HSE06 gives Hg2SnSe4 [I-4] a theoretical band-gap energy of 1.01 eV. r2SCAN gives PdHfF6 [P-31c] a Hf–F nearest-neighbor distance of 2.01 Å and a Pd–F nearest-neighbor distance of 2.17 Å. r2SCAN gives K2LiNbO4 [P2_1/c] a modulus of the niobium nuclear quadrupole coupling e²Qq/h of 41.1 MHz and a highest nuclear quadrupole resonance frequency of niobium of 6.70 MHz. HSE06+D3(BJ) gives CH2P4 [P1] a theoretical band-gap energy of 1.47 eV. r2SCAN gives rock-salt cerium antimonide a volume of 34.2 Å^3/atom. r2SCAN+rVV10 gives InCrSe3 [Pnma] (at 300 K) an upper cut-off frequency enclosing 50% of the integrated spectral thermal conductivity κ(ω) for 100 nm grains of 51 1/cm and an upper cut-off frequency enclosing 90% of the integrated spectral thermal conductivity κ(ω) for 100 nm grains of 91 1/cm. r2SCAN predicts that Th3P4-type La3Te4 has a superconducting Tc (mu* = 0.10) of 5.7 K and a superconducting Tc (mu* = 0.16) of 3.7 K. r2SCAN predicts that SrScZrPt2 [I-4m2] has a DOS at E_F with SOC of 0.88 per eV per atom. OFR2 gives SrCaMg2Cu4 [P4/mmm] (+2% [100] uniaxial strain) a D(E) averaged from about 0.4 eV below to about 0.4 eV above E_F of 0.433 states/eV per atom. r2SCAN gives La6Ru3Bi [P2_1/m] a ρλ along the worst axis of 62.1 ×10⁻¹⁶ Ω m². HSE06 predicts that a (110)-oriented CrB-type YGe surface (3.9 Å thick film) has a vacuum work function of 2.65 eV. r2SCAN gives a (010)-oriented Na2RuO3 surface [C2/c] (top layer half a layer of Na2Ru2, then 2 O) a surface energy γ of 1.31 J m⁻². r2SCAN predicts that CaYCu3 [Cmcm] has a formation enthalpy of -0.16 eV atom⁻¹. HSE06 predicts that a zirconium monovacancy adjacent to a tungsten substitutional on hafnium in HZO [Pc] (compositionally ordered alloy) (remark: some electrons of W_Hf–v_Zr(-7) may be the host's own; W_Hf–v_Zr(-7) may not be converged; a level of W_Hf–v_Zr may be missing) has a (4−/7−) level relative to the valence band maximum of 5.39 eV and a (4−/7−) level's depth below the conduction band minimum of 0.19 eV. HSE06 gives SrBi2O6 [P-31m] a total magnetic moment per atom of 0.00 μ_B/atom. r2SCAN predicts that V5Ge [Cmmm] has a rigidity modulus of 75 GPa and a tensile modulus of 199 GPa. r2SCAN gives LiGeVO5 [P21/m] a per-atom electron population of the occupied Ge(4s) states of 0.5, an occupied Ge 4s band center relative to the valence band maximum of -7.23 eV, a per-atom electron population of the occupied Ge(4p) states of 0.9, an occupied Ge 4p band center relative to the valence band maximum of -4.24 eV, a per-atom electron population of the occupied V(3d) states of 2.9 and an occupied V 3d band center relative to the valence band maximum of -3.73 eV. PBEsol+SOC predicts that ErIrSi3 [I4mm] ([001] axis strained by +1.6%, remaining dimensions unchanged) has a D(E) averaged from about 0.2 eV below to about 0.2 eV above E_F of 1.357 states/eV per atom, a maximum spin magnetic moment on a single atom of 2.347 Bohr magnetons and a largest orbital moment magnitude on any atom of 3.593 Bohr magnetons. PBEsol predicts that a (110)-oriented Ag8In2Sn surface [C2/m] (8.1 Å thick film) has a D(E) averaged from about 0.2 eV below to about 0.2 eV above E_F of 0.341 states/eV per atom. HSE06 gives a (010)-oriented MnSbSe2Br surface [Pnma] (7.9 Å thick film) (remark: not the ground state) a surface EA of 3.84 eV. HSE06 with spin–orbit coupling predicts that electron carriers in La2Bi4O9 [C2] has a Seebeck coefficient S at T = 300 K and doping concentration 1e+18 cm⁻³ of -620 μV/K, a Seebeck coefficient S at T = 300 K and doping concentration 1e+19 cm⁻³ of -422 μV/K, a Seebeck coefficient S at T = 300 K and doping concentration 1e+20 cm⁻³ of -224 μV/K and a Seebeck coefficient S at T = 300 K and doping concentration 1e+21 cm⁻³ of -59 μV/K. r2SCAN predicts that Ta4AlSi [I422] has a DOS at E_F with SOC of 0.62 per eV per atom and a cohesive energy with SOC of 6.82 eV atom⁻¹. PBEsol gives Fe5Co3NiPd [Cm] (+1.5% [010] uniaxial strain) a total magnetic moment per atom of 1.98 μ_B/atom. r2SCAN+rVV10 predicts that amorphous aluminum-nitrogen (50 at.% Al and 50 at.% N) (remark: a learned potential made the glass) has a mass per unit volume of 3.12 g/cm3.